DFT (r2SCAN) predicts that LaIrF6 (Fm-3m) has a mean Bader charge (La) of 2.40 e, a mean Bader charge (Ir) of 1.82 e and a mean Bader charge (F) of -0.70 e.
DFT (r2SCAN) predicts that Sc6Rh7Al16 (Fm-3m) has a rms displacement along one axis at 0 K (Sc) of 0.049 Å, a rms displacement along one axis at 0 K (Rh) of 0.037 Å and a rms displacement along one axis at 0 K (Al) of 0.050 Å.
optB86b-vdW gives Na2TlNbO4 (I-42m) a theoretical smallest direct gap of 3.588 eV.
HSE06+D3(BJ) gives TiCl2 (R3m) a theoretical smallest direct gap of 1.553 eV and a hole mass (harmonic mean over directions) of 0.665 m_e.
DFT (r2SCAN) gives the Bi2Ru2O7 pyrochlore (111) surface (terminated by 3 O over BiRu3) a work function of 3.64 eV.
DFT (r2SCAN) predicts that Ni5GaSb (P4/mmm) has a volume of 12.9 Å³ per atom.
r²SCAN+rVV10 predicts that CuGaI2Br2 (P1) has a field gradient Vzz (Cu) of -0.70 ×10²¹ V/m², a field gradient's asymmetry (Cu) of 0.13, a quadrupole coupling size (Cu) of 3.71 MHz, a highest NQR line (Cu) of 1.86 MHz, a field gradient Vzz (Ga) of 0.54 ×10²¹ V/m² and a field gradient's asymmetry (Ga) of 0.52.
DFT (r2SCAN) gives Y3Pt4 (R-3) a shear modulus of 33.3 GPa, a Young's modulus of 91.5 GPa, a Poisson ratio of 0.38, a density of 12.1 g/cm³, a hydrostatic bulk modulus of 122 GPa and a universal anisotropy index of 0.27.
r²SCAN+rVV10 gives NbNi2Te3 (P21/m) an elastic constant (C11) of 40.7 GPa, an elastic constant (C12) of 26.5 GPa, an elastic constant (C13) of 24.7 GPa, an elastic constant (C22) of 93.3 GPa, an elastic constant (C23) of 31.5 GPa and an elastic constant (C33) of 93.7 GPa.
PET-OMAD-S (machine-learned potential) predicts that TaVSi2 (P2/m) has a lowest optical phonon at the zone centre (negative if imaginary) of -106.9 cm⁻¹.
DFT-LDA gives Ag3CuIn4Te8 (P-4) (remark: doubtful: it includes the strain energy of another functional's geometry) a formation energy of -0.19 eV per atom.
DFT (r2SCAN) predicts that TaVPd4 (Pmmm) has a largest spin moment within a sphere of 1.71 μB.